{"compound": "Zr2Ti3VO2", "space_group": "Imm2", "system": "-3.6% uniaxial strain along [010]", "method": "r2SCAN", "longest distance from Zr to its first shell of neighbours [Å]": 2.326, "mean transverse strain [%]": 0.818}